Simulation summary

MS2 run on tetragonal Mn6PbGe in P4/mmm (remark: not the ground state) finished: total spin moment = 14.02 μB/formula unit
r2SCAN+rVV10 run on HgCd3Se4 in Pmn21 finished: total magnetization per formula unit = 0.00 Bohr magnetons
DFT-r2SCAN run on monoclinic BaMg2Al2N4 in Cm finished: magnetic moment = 0.00 μB per formula unit
r2SCAN+rVV10 run on 1T-VTe2 (remark: other calculations of this phase find no net moment) finished: net magnetic moment = 1.3 μB/formula unit